{"compound": "miguelromeroite (Mn5(HAsO4)2(AsO4)2·4H2O)", "method": "r2SCAN+U", "minimum H–O interatomic distance [Å]": 0.97, "minimum As–O interatomic distance [Å]": 1.67, "minimum Mn–O interatomic distance [Å]": 2.12}
{"compound": "Ti2FeCoPt2Al2", "space_group": "P-4m2", "method": "r²SCAN", "minimum Ti–Fe interatomic distance [Å]": 2.62, "minimum Ti–Pt interatomic distance [Å]": 2.62, "minimum Co–Al interatomic distance [Å]": 2.63, "minimum Pt–Al interatomic distance [Å]": 2.63}